Simulation summary

formula & space group & functional & result \\
\hline
rhombohedral Ag4 S1 Sb4 Se7 & R3m, no. 160 & GGA-PBEsol & volume of the conventional unit cell (hexagonal axes) 1080 Å³; number of atoms in the cell 48; volume per atom 22.49 Å³ \\
hexagonal B1 La1 Pt3 Rh1 & P6/mmm, no. 191 & r²SCAN & volume of the conventional unit cell 198.0 Å³; number of atoms in the cell 12 \\
monoclinic B2 Ir1 La2 Rh1 & P2_1, no. 4 & r²SCAN & volume of the conventional unit cell 229.8 Å³; number of atoms in the cell 12 \\
orthorhombic Pd5 Zn1 & Cmmm, no. 65 & r2SCAN+SOC & volume of the conventional unit cell (Z = 2) 175.5 Å³; volume per atom 14.63 Å³ \\
wurtzite SiGe & P63mc & r²SCAN & volume of the conventional unit cell (4 atoms) 85.77 Å³ \\
rhombohedral Hf1 O8 Si1 Zr2 & R-3m, no. 166 & GGA-PBEsol & volume of the conventional unit cell (hexagonal axes, Z = 3) 361.8 Å³ \\
rhombohedral Nb1 Np1 O6 & R-3, no. 148 & r²SCAN & volume of the conventional unit cell (hexagonal axes, 24 atoms) 354.0 Å³ \\
orthorhombic Ca3 O8 Sn2 Sr1 & Amm2, no. 38 & HSE & volume of the conventional unit cell 392.0 Å³; number of formula units Z 2; volume per atom 14.00 Å³ \\
A15 Nb3Au & - & HSE06+D3 & volume of the conventional unit cell 134.6 Å³; number of formula units Z 2; volume per atom 16.83 Å³ \\
tetragonal Be2 Ca1 Ir2 & P4/nmm, no. 129 & r²SCAN & volume of the conventional unit cell 146.5 Å³; number of formula units Z 2 \\
monoclinic Ni3 Pd1 Sn3 & Cm, no. 8 & MACE-MPA-0 (machine-learned potential) & volume of the conventional unit cell 238.6 Å³; number of formula units Z 2 \\
hexagonal As1 C2 P1 Ti4 & P-6m2, no. 187 & PET-OMat-S (machine-learned potential) & volume of the conventional unit cell (Z = 1) 103.9 Å³; volume per atom 12.98 Å³ \\
vacancy-ordered double perovskite cesium hexachlorostannate(IV) & Fm-3m, no. 225 & r²SCAN & volume of the conventional unit cell (36 atoms) 1148 Å³ \\
tetragonal Ir2 Mg3 Rh1 & P4/mmm, no. 123 & rVV10 & volume of the conventional unit cell (6 atoms) 92.75 Å³ \\
orthorhombic Ag1 As4 Ba2 Li3 Sr2 & Imm2, no. 44 & GGA-PBEsol & volume of the conventional unit cell (Z = 2) 596.3 Å³; volume per atom 24.84 Å³ \\
rhombohedral Bi2 Hf1 O6 Pb1 & R3, no. 146 & r²SCAN & volume of the conventional unit cell (hexagonal axes, Z = 3) 472.0 Å³ \\